Formula, Symmetry, Case, Method, Remark, Result, measured
interface between crystalline Ti₃ZrC₄ and a-ZrO₂, -, -, r²SCAN with HSE06 band edges, a learned potential made the glass; doubtful, EF − Ev at the interface 3.32 eV, -
V₇Cr, I4/mmm, -, hybrid DFT (HSE06), -, lowest zone-centre optic mode frequency (negative when imaginary) 106.4 cm^-1, -
AgPb4O4Cl, P4/n, -, r²SCAN+rVV10 and r²SCAN, -, position of the strongest Raman peak 150 cm^-1; percentage share of the strongest Raman line in the spectrum's area 46; scattering efficiency per unit path length and solid angle of the strongest Raman peak 1300 ×10⁻⁹ per cm per sr; Raman scattering efficiency integrated over the whole spectrum 2900 ×10⁻⁹ per cm per sr; average ion-clamped dielectric constant 5.33, -
C₂₂H₂₀N₂O₃, P1, -, r²SCAN+rVV10, -, ΔE(VB1–VB2) 0.99 eV, -
Sr₂Sn(Se₄)(OH)₆·6H₂O, P1̄, conduction electrons, r²SCAN + spin-orbit coupling, "The undoped crystal's own electrons and holes change the coefficient by 10 μV/K or more up to 10¹⁹ per cm³ at 900 K, and the second set's often at heavier doping and lower temperature too. Those values hang on the gap, and on giving electrons and holes the same relaxation time. r2SCAN usually makes a gap too narrow. HSE06 gives these bands a gap of 1.45 eV", thermopower at 600 K for a doping level of 1e+18 cm⁻³ -580 μV K⁻¹; thermopower at 600 K for a doping level of 1e+19 cm⁻³ -384 μV K⁻¹; thermopower at 600 K for a doping level of 1e+20 cm⁻³ -190 μV K⁻¹; thermopower at 600 K for a doping level of 1e+21 cm⁻³ -34 μV K⁻¹, -
NaTi₂BiO₆, R3, -, DFT (PBEsol), -, formation energy per atom -2.5 eV/atom, -
nickel monosilicide (NiSi), C2/m, -, DFT (PBEsol), -, density ρ 5.821 g/cm3; average nearest-neighbour interatomic distance 2.272 Å; a-axis lattice constant 6.170 Å; b-axis lattice constant 3.941 Å; unit-cell parameter c 4.456 Å; conventional-cell β 114.0 deg, NiSi (Pnma): density 5.927 g/cm³ (X-ray)
CdHgZn₂Se₄, P3m1, shear strain of +6.75% between the [112̄0] and [11̄00] directions, HLE17, -, theoretical band-gap energy 0.8 eV, -
Sr2MgPd2, Fdd2, -, DFT (r2SCAN), -, optical reflectivity R at 450 nm 39 %; optical reflectivity R at 550 nm 60 %; optical reflectivity R at 633 nm 66 %; optical reflectivity R at 650 nm 66 %, -
Sr₂RhAu₃Ga₄, P4̄m2, -, DFT (r2SCAN), "metallic, and in good metals electrons carry most of the heat", bulk/shear modulus ratio 4.93; speed of longitudinal sound waves 3.32 km/s; transverse wave speed cT 1.33 km/s; average speed of sound 1.50 km/s; ΘD 163 K; lower limit of lattice thermal conductivity 0.44 W/(m K), -
K₃VO₃S, P2₁/m, molybdenum-for-vanadium substitution, DD-RSH-CAM, further charges may be stable, charge-state transition level (+1/0) referenced to the VBM 3.72 eV; charge-state transition level (+1/0) under the CBM 2.69 eV, -
AgP₁₅, P1̄, holes in the valence band, r²SCAN + spin-orbit coupling, "The undoped crystal's own electrons and holes change the coefficient by 10 μV/K or more up to 10¹⁸ per cm³ at 900 K, and the second set's often at heavier doping and lower temperature too. Those values hang on the gap, and on giving electrons and holes the same relaxation time. r2SCAN usually makes a gap too narrow. HSE06 gives these bands a gap of 1.64 eV", peak τ-scaled power factor σS²/τ at 300 K 13 ×10¹⁰ W/(m K² s); peak τ-scaled power factor σS²/τ at 600 K 19 ×10¹⁰ W/(m K² s); peak τ-scaled power factor σS²/τ at 900 K 21 ×10¹⁰ W/(m K² s), -
KCsLiVTe₄, I4̄, -, SCAN+rVV10, -, hole effective mass (harmonic mean over directions) 1.352 m₀, -
HfSSe, P3m1, -, r²SCAN+D3(BJ), without LO-TO splitting, maximum zone-center phonon frequency (no LO-TO splitting) 378 cm^-1, -
epsilon-Cu₃Sn(010) slab, Pmmn, "terminated by a half-occupied layer of CuSn, with 2 Cu beneath", DFT (r2SCAN), -, E_vac − EF 4.4 eV, -
NaTlNpBr₆, P3̄1c, -, r²SCAN+U, -, site-projected magnetic moment of Np 2.99 Bohr magnetons, -
Sm₃Si₆N₁₁, P4bm, -, DFT (r2SCAN), 4f levels left out, ferroelectric switching barrier (upper bound) 335 meV/atom; intrinsic coercive field Ec (upper bound) 56.4 MV/cm; energy of the nonpolar reference structure relative to the polar phase 335 meV/atom, -
NiPtGa₂, C2/m, -, DFT (r2SCAN), -, unscreened plasma frequency 4.90 eV; rms electron group velocity at EF 5.78 ×10⁵ m/s; ρ0λ product 13.3 ×10⁻¹⁶ Ω m²; smallest intraband plasma frequency 4.58 eV; largest principal plasma frequency 5.36 eV; ρ0λ along the best axis 10.7 ×10⁻¹⁶ Ω m², -
GaSnSb, P3̄m1, +3% uniaxial strain parallel to [11̄00], DFT (PBEsol), -, DOS near EF (about ±0.2 eV) 0.052 states/eV per atom; strain-induced change in total energy 5.069 meV/atom; uniaxial stress σ (positive in tension) 1.762 GPa, -
WPd₂Pt₃, P2/m, -, DFT (r2SCAN), -, density of states at the Fermi level with spin-orbit coupling 0.74 per eV per atom, -
Sc₂Ni₂Sn, P4/mbm, -, DFT (PBEsol), -, density ρ 6.59 g/cm3; formation energy ΔEcp relative to the most competing phases -1 meV/atom; total DOS at the Fermi energy 0.73 per eV per atom, -
KLiS, P-6m2, -, WC, -, lowest zone-centre optic mode frequency (negative when imaginary) 136.5 cm^-1, -
SrLaBi, I4/mmm, -, DFT (r2SCAN), -, formation energy per atom -0.9 eV/atom, -
Ti₄WRu₃(110) slab, P4/mmm, t_film = 4.3 Å, r²SCAN+rVV10, -, surface energy σ 2.8 J/m^2, -